| Crystal | Symmetry | Theory | Remark | Result |
|---|---|---|---|---|
| HgZn3S4 | Pmn21 | AMSET without the carriers' screening of phonons (r2SCAN's bands fitted to HSE06's, with spin-orbit coupling) | - | mobility of holes at 600 K by AMSET 6 cm²/(V s); peak power factor with holes at 600 K by AMSET 9.5 μW/(cm K²); Seebeck coefficient with 10¹⁹ holes per cm³ at 600 K by AMSET 453 μV/K; peak figure of merit with holes at 600 K for an assumed lattice 0.38; mobility of holes at 600 K by AMSET along the second-best axis 5 cm²/(V s); rate at which polar phonons scatter holes in the pure crystal at 600 K 281.0 per ps |
| trigonal Pd7Cu2 | P-31m, trigonal | r2SCAN | - | interband ε2 (0.5 eV) 78; interband ε2 (0.75 eV) 51; interband ε2 (1 eV) 37; interband ε2 (1.25 eV) 29; interband ε2 (1.5 eV) 25; interband ε2 (2 eV) 17 |
| amorphous Zr91Ta9 oxide | - | r2SCAN+rVV10 | a learned potential made the glass | harmonic heat capacity (500 K) 0.514 J/(g K); harmonic heat capacity (600 K) 0.531 J/(g K) |
| WMoPt4 | Pmmm | r2SCAN | - | shear modulus 148 GPa; Young's modulus 382 GPa |